{"formula": "Mg6Zn5", "sg": "C2/m", "xc": "r2SCAN", "permittivity at 633 nm (ε1)": -28, "permittivity at 633 nm (ε2)": 20}
{"formula": "Pd2AgAu5", "sg": "Pbam", "xc": "r2SCAN", "permittivity at 633 nm (ε1)": -7.4, "permittivity at 633 nm (ε2)": 13}
{"formula": "Ba2Ru2Si2C", "sg": "C2/m", "xc": "r2SCAN", "permittivity at 633 nm (ε1)": 4.6, "permittivity at 633 nm (ε2)": 12}
{"formula": "MgTaB4", "sg": "P6/mmm", "xc": "r2SCAN", "permittivity at 633 nm (ε1)": 3.3, "permittivity at 633 nm (ε2)": 20}
{"formula": "Ca2Y3Pt2", "sg": "C2/m", "xc": "r2SCAN", "permittivity at 633 nm (ε1)": -5.9, "permittivity at 633 nm (ε2)": 15}
{"formula": "Sr2Pt5Ag5", "sg": "Pmmm", "xc": "r2SCAN", "permittivity at 633 nm (ε1)": -3.5, "permittivity at 633 nm (ε2)": 23}
{"formula": "YPt4Ga6", "sg": "P-6m2", "xc": "r2SCAN", "permittivity at 633 nm (ε1)": -11, "permittivity at 633 nm (ε2)": 20}
{"formula": "Ru2ZnSi", "sg": "Cmcm", "xc": "r2SCAN", "permittivity at 633 nm (ε1)": 1.5, "permittivity at 633 nm (ε2)": 6.7}
{"formula": "gallium bismuthide (GaBi)", "sg": "Fm-3m", "xc": "r²SCAN+rVV10", "permittivity at 633 nm (ε1)": -40, "permittivity at 633 nm (ε2)": 16}
{"formula": "MgAu3Al", "sg": "Pmmm", "xc": "r2SCAN", "permittivity at 633 nm (ε1)": -20, "permittivity at 633 nm (ε2)": 15}
{"formula": "ZrPtAl", "sg": "P-62c", "xc": "r2SCAN", "permittivity at 633 nm (ε1)": 7.4, "permittivity at 633 nm (ε2)": 27}
{"formula": "MoCo2Ru", "sg": "P4/mmm", "xc": "r2SCAN", "permittivity at 633 nm (ε1)": -3.7, "permittivity at 633 nm (ε2)": 48}
{"formula": "Sr3Pt2In3", "sg": "C2/m", "xc": "r2SCAN", "permittivity at 633 nm (ε1)": -7.1, "permittivity at 633 nm (ε2)": 10}
{"formula": "Zr2MoGa", "sg": "P4/mmm", "xc": "r2SCAN", "permittivity at 633 nm (ε1)": 10, "permittivity at 633 nm (ε2)": 27}
{"formula": "TaZn2Al", "sg": "P4/mmm", "xc": "r2SCAN", "permittivity at 633 nm (ε1)": 11, "permittivity at 633 nm (ε2)": 17}
{"formula": "TiCoP", "sg": "Pnma", "xc": "r2SCAN", "permittivity at 633 nm (ε1)": 1.6, "permittivity at 633 nm (ε2)": 26}
{"formula": "TiTaNi", "sg": "Fmmm", "xc": "r2SCAN", "permittivity at 633 nm (ε1)": -7.5, "permittivity at 633 nm (ε2)": 28}
{"formula": "ScZr3N", "sg": "Pm-3m", "xc": "r2SCAN", "permittivity at 633 nm (ε1)": 3.5, "permittivity at 633 nm (ε2)": 15}
{"formula": "SrIn6", "sg": "P4/nbm", "xc": "r2SCAN", "permittivity at 633 nm (ε1)": -9.2, "permittivity at 633 nm (ε2)": 33}
{"formula": "YCoRuSi2", "sg": "I-4m2", "xc": "r2SCAN", "permittivity at 633 nm (ε1)": -0.09, "permittivity at 633 nm (ε2)": 18}
{"formula": "Ca2PdGa", "sg": "R3m", "xc": "r²SCAN+rVV10", "permittivity at 633 nm (ε1)": -7.9, "permittivity at 633 nm (ε2)": 5.7}
{"formula": "Zr3Co2AuAl3", "sg": "P-62m", "xc": "r2SCAN", "permittivity at 633 nm (ε1)": 4.1, "permittivity at 633 nm (ε2)": 29}
{"formula": "SrPd6Ga12", "sg": "R-3m", "xc": "r2SCAN", "permittivity at 633 nm (ε1)": -6.7, "permittivity at 633 nm (ε2)": 31}
{"formula": "Nb4VMo", "sg": "P-3m1", "xc": "r2SCAN", "permittivity at 633 nm (ε1)": -4.5, "permittivity at 633 nm (ε2)": 26}